Simulation summary

Compound & Space group & Functional & Result \\
\hline
monoclinic ScCr$_{3}$O$_{9}$ & #9 & r2SCAN+U shifted to the HSE06 gap & computed onset above band gap 0.01 eV; onset of direct absorption at 10 per μm 2.30 eV; direct absorption at 589 nm 0.00 per μm; efficiency of an ideal solar cell 0.5 μm thick by direct absorption 16.6 % \\
Na(H3PO4)(HSO4) & P21 & r2SCAN+rVV10 & mean on site force constant (Na) 50 N/m; mean on site force constant (H) 206 N/m; mean on site force constant (P) 1071 N/m; mean on site force constant (S) 1289 N/m; mean on site force constant (O) 431 N/m \\